Simulation summary

Compound	Symmetry	Case	Method	Remark	Result
Ba3CoRu2O9	P-3m1	600 K	r2SCAN+U	-	κ_L 3.3 W/(m K); monoisotopic lattice thermal conductivity 3.3 W/(m K); lattice thermal conductivity at a crystallite size of 100 nm 2.7 W/(m K); phonon thermal diffusivity 1.1 mm²/s; C_V per unit volume 3.00 MJ/(m³ K); anharmonic phonon linewidth as a percentage of phonon frequency (weighted by heat capacity) 3.8
Cu2WTe4	P-42m	-	r2SCAN+rVV10	-	mean Bader atomic volume of copper 15.4 Å3; mean Bader atomic volume of tungsten 18.4 Å3; mean Bader atomic volume of tellurium 37.3 Å3
Zr3Co2Ru	Cmmm	-	DFT (r2SCAN)	-	ratio of absorption cross-section to particle volume for a small sphere suspended in water at wavelengths of 400 to 700 nm 10 μm²/μm³; ratio of absorption cross-section to particle volume for a small sphere suspended in water at wavelengths of 700 to 1350 nm 6.1 μm²/μm³
Pt7ZnBi2P2	I4/mmm	-	DFT (r2SCAN)	-	C11 214 GPa; C12 132 GPa; C13 111 GPa; C33 224 GPa; C44 37.9 GPa; C66 93.0 GPa
YbY2RhPd2Pb3	Amm2	-	DFT (r2SCAN)	-	E_f -0.78 eV atom⁻¹
Na2NiCoF6	P21/c	-	r2SCAN+U	-	avg. Bader charge (Na) 0.91 e; avg. Bader charge (Ni) 1.48 e; avg. Bader charge (Co) 1.54 e; avg. Bader charge (F) -0.81 e
PtSnSe	Pca21	electrons	HSE06 + spin-orbit coupling	-	(PF/τ)_max (300 K, abs(S) ≥ 100 μV/K) 8.1 ×10¹⁰ W/(m K² s)
AgErTe2	R-3m	-	HISS	-	volume 29.1 A^3/atom
ZrNiSb	F-43m	-	DFT (r2SCAN)	-	volume 19.0 A^3/atom
sulvanite-type Cu3TaSe4	-	-	r2SCAN, of the electrons alone, at long wavelengths	-	optical birefringence 0.000; index of refraction 2.607
Mo3(OH)I5	C2/c	-	DFT (r2SCAN)	-	E_exf 3.2 meV/Å²
Nb3Mo3RuCu	Pmm2	-	DFT (r2SCAN)	-	computed band gap 0.00 eV
Mg2Mn3TiS8	C2/m	-	DFT (r2SCAN)	-	per-atom electron population of the occupied Mn(3d) states 5.2; centroid of the occupied Mn 3d PDOS (E_F = 0) -3.47 eV; per-atom electron population of the occupied Ti(3d) states 2.5; per-atom electron population of the occupied S(3p) states 5.0; centroid of the occupied S 3p PDOS (E_F = 0) -3.40 eV
PbGeSi3	R3m	on the lattice of SnGeSi3	vdW-DF3-opt1	-	average DOS within approximately ±0.2 eV of the Fermi level 0.130 states/eV per atom
ordered W0.25Mo0.75Te0.5S1.5	P-6m2	-	r2SCAN+rVV10	-	avg. Bader charge (W) 1.48 e; avg. Bader charge (Mo) 1.08 e; avg. Bader charge (Te) -0.25 e; avg. Bader charge (S) -0.70 e
LiTl3Zr3S8	R-3m	-	DFT (r2SCAN)	-	highest nuclear quadrupole resonance frequency of zirconium 8.65 MHz
stannite Cu2HgSiTe4	I-42m	vacant Hg site, growth conditions giving the lowest defect formation energy	r2SCAN+rVV10 with HSE06 band edges	-	energy of formation for net charge 0 with the electron chemical potential at the VBM 1.36 eV; energy of formation for net charge -1 with the electron chemical potential at the VBM 1.38 eV; energy of formation for net charge -2 with the electron chemical potential at the VBM 1.48 eV
1L BiOBr supported on PtTe2	-	-	r2SCAN+rVV10 with HSE06 band edges	this method failed a lab check: a barrier's change between two contacts, against spectra	E_c − E_F at the interface -0.218 eV; E_F − E_v at the interface 3.33 eV
La4GePSe2	P2/m	-	r2SCAN+rVV10	-	reflectivity at 450 nm 31 %; reflectivity at 550 nm 26 %; reflectivity at 633 nm 27 %; reflectivity at 650 nm 27 %
monolayer MoSe2 stacked on monolayer HfNBr	-	-	r2SCAN+rVV10 with HSE06 band edges	-	electron barrier from HfNBr into MoSe2 0.205 eV
ZnRh2Se4	Fd-3m	-	DFT (r2SCAN)	-	DOS effective mass m_d* of the conduction band 1.0 m₀; CB effective density of states at 300 K 2.7e+19 per cm³; energy offset of the second conduction band from the first 0.00 eV; hole effective mass 1.9 m₀; hole DOS effective mass 11 m₀; effective density of states in the valence band at 300 K 8.7e+20 per cm³
TiCo2Al3	P4/mmm	(110) surface, 4.0 Å slab	DFT (PBEsol)	doubtful	average DOS within approximately ±0.2 eV of the Fermi level 0.774 states/eV per atom; spin polarization near the Fermi level -28.23 %; maximum atom-resolved spin moment 0.694 μ_B
Ir2InSi	P2/m	-	DFT (r2SCAN)	-	absorptive part ε_2 of the interband dielectric function averaged from 800 to 2500 nm 13
Ti3NbC2N2	R3m	uniaxial strain ε = -1.5% along [11-20]	BEEF-vdW	-	average DOS within approximately ±0.2 eV of the Fermi level 0.381 states/eV per atom